PBEsol predicts that Fe substituting for Ru in hcp Ru (space group P63/mmc) (1 in 36) has a density of electronic states g(E) within roughly 0.4 eV on either side of the Fermi level of 0.787 states/eV per atom, a spin polarization P close to the Fermi level of 0.19 %, a M_tot per cell of 0.886 Bohr magnetons and a largest local magnetic moment (spin contribution) of 1.185 Bohr magnetons.